Calculated properties

## Sn4S3Se3Te2 (space group Pm)
r2SCAN+rVV10 results
volume of the unit cell: 319.4 Å³
number of formula units Z: 1
volume per atom: 26.62 Å³